Calculated properties

| crystal | symmetry | functional | unit cell volume (Z = 2) [Å³] |
|---|---|---|---|
| Ag2CuAuI4 | I-4 | r2SCAN+rVV10 | 512.2 |